Formula; Symmetry; System; Theory; avg. mh* at the HSE06 level [m₀]
Hg3Be4Te7; C2; carriers: both; HSE06 with spin-orbit coupling where it matters, averaged at 300 K; 0.45
P₂Se₅; P2₁/c; -; HSE06 with spin-orbit coupling where it matters, averaged at 300 K; 2.42